When rhombohedral Sc4N3 (space group R-3m) is calculated with DFT-r2SCAN, the shear elastic modulus is 88.3 GPa, the Young's modulus is 220 GPa, the Poisson's ratio (μ) is 0.24, the ρ is 3.94 g/cm³, the bulk modulus of elasticity is 142 GPa and the elastic anisotropy (universal index) is 1.1.
When orthorhombic La2CoN3 (space group Immm) is calculated with DFT-r2SCAN, the σ_abs/V for a small spherical nanoparticle in water at λ = 400–700 nm is 13 μm²/μm³ and the σ_abs/V for a small spherical nanoparticle in water at λ = 700–1350 nm is 8.2 μm²/μm³.
We ran r²SCAN shifted to the HSE06 gap with spin–orbit coupling on rhombohedral TlCaTeI (space group R3m) and found that its n_⊥c (λ = 589 nm) is 2.73 and its real part of the refractive index for E ∥ c at 589 nm is 2.77.
When monoclinic Ca3Mg7Pt4 (space group C2/m) is calculated with DFT-r2SCAN, the density of states at the Fermi level is 0.38 per eV per atom.
When monoclinic InAl5 (space group C2/m) is calculated with DFT-r2SCAN, the average Bader volume of In is 22.6 Å3 and the average Bader volume of Al is 16.7 Å3.
We ran r²SCAN+rVV10 on monolayer MoSi2N4 on TaS2 and found that its rigid work of separation is 0.322 J/m², its equilibrium interlayer distance d_eq is 3.30 Å, its WF of the contact is 6.13 eV and its shift of the vacuum level caused by the 2D overlayer is -0.682 eV.
When MnCo4In3 (space group R-3m) (+1% biaxial strain in the (0001) plane) is calculated with DFT-PBEsol, the total magnetic moment per atom is 0.68 Bohr magnetons per atom.
We ran vdW-DF-C09 on CaCuBr6 (space group R-3) and found that its calculated band gap is 0.00 eV.
We ran DFT-r2SCAN on monoclinic Ba2AgBiO6 (space group C2/m) and found that its E_hull is 34 meV per atom, its atomisation energy per atom is 4.29 eV per atom, its ρ is 7.27 g/cm³ and its ΔH_f (incl. SOC) is -1.618 eV per atom.
We ran PBE0 on Al on Si's site next to La on Zr's site in ZrSiO4 (space group I41/amd) (remark: the host may rearrange around Al_Si–La_Zr(+1)) and found that its (-/+) thermodynamic transition level above the valence band edge is 1.02 eV.
When monoclinic La11Ni4Ge6 (space group C2/m) is calculated with DFT-r2SCAN, the La 5d electron count per atom (filled states) is 2.1, the barycentre of the filled part of the La 5d band referenced to the Fermi energy is -1.77 eV, the La 4f electron count per atom (filled states) is 0.2, the barycentre of the filled part of the La 4f band referenced to the Fermi energy is -1.32 eV, the Ni 3d electron count per atom (filled states) is 8.8 and the barycentre of the filled part of the Ni 3d band referenced to the Fermi energy is -1.81 eV.
We ran DFT-r2SCAN on tetragonal NdB2C2 (space group P4/mbm) and found that its interband part of Im ε(ω) at a photon energy of 3 eV is 4.1 and its interband part of Im ε(ω) at a photon energy of 5 eV is 4.8.